DFT results

Formula & Symmetry & System & Functional & Net magnetic moment [μB/atom] & expt. \\
\hline
AlCr$_{4}$ & R$\bar{3}$m & - & DFT-r2SCAN & 0.00 & - \\
SrYO$_{4}$B & Pnma & - & DFT-r2SCAN & 0.00 & - \\
Th$_{3}$Mn$_{2}$N$_{6}$ & I4/mmm & - & DFT-r2SCAN & 0.00 & - \\
TcHICl$_{6}$ & P1 & - & r2SCAN+rVV10 & 0.00 & - \\
ScFe10Si2 & Immm & - & DFT-r2SCAN & 1.81 & - \\
rock-salt YbS & Fm-3m & - & r2SCAN+rVV10 & 0.00 & - \\
RuLaPF & P4/nmm & - & DFT-r2SCAN & 0.07 & - \\
Ti12W16C19 & R3m & - & DFT-r2SCAN & 0.00 & - \\
FeCoSi & P3m1 & -1% biaxial strain in the (11-20) plane & DFT-r2SCAN & 1.00 & - \\
Co & Fm$\bar{3}$m & - & DFT-r2SCAN & 1.84 & saturation moment per atom = 1.7 μB (fcc, bulk phase value) \\
GaAlVF6 & P312 & - & r2SCAN+U & 0.33 & - \\
Bi$_{2}$PtPdTm$_{2}$ & P$\bar{4}$m2 & in the Tm$_{2}$PdPtSb$_{2}$ lattice & DFT-PBEsol & 0.53 & - \\